Compound, Space group, System, Theory, Theoretical electronic band gap [eV]
Ga2BP3, Cmc21, -1.5% uniaxial strain along [010], hybrid DFT (HSE06), 1.74
hexagonal BaPt3Si2, P6/mmm, on the lattice of BaPt3Ge2, HSEsol, 0.00
orthorhombic dirhenium heptoxide, P212121, -, DFT (PBEsol), 2.78
tetragonal TiVPd8, P4/m, -, hybrid DFT (HSE06), 0.00